Simulation summary

## CrFePt2Pd2Cu2 (C222)
optPBE-vdW results
remark: not the ground state
volume of the conventional unit cell (Z = 2): 226.6 Å³

## B1 KH
optB88-vdW results
volume of the conventional unit cell (Z = 4): 175.7 Å³

## Zn₇Ta₆ (R3̄m)
r²SCAN results
volume of the conventional unit cell (hexagonal axes): 595.1 Å³
number of atoms in the cell: 39

## GaVGe (P3₁12)
PET-OMat-S (machine-learned potential) results
volume of the conventional unit cell: 134.7 Å³
number of formula units Z: 3

## TcAs (Pnma)
r2SCAN+rVV10 results
volume of the conventional unit cell (Z = 4): 121.1 Å³
volume per atom: 15.14 Å³

## BaPb2 (Pnma)
r2SCAN+SOC results
volume of the conventional unit cell: 920.8 Å³
number of formula units Z: 8
volume per atom: 38.37 Å³

## ordered K₀.₅Rb₁.₅Sr₂BiAs (Imm2)
r2SCAN+SOC results
volume of the conventional unit cell: 1048 Å³
number of atoms in the cell: 24

## Ac₂NTeI (C2/m)
r²SCAN results
volume of the conventional unit cell: 700.8 Å³
number of atoms in the cell: 20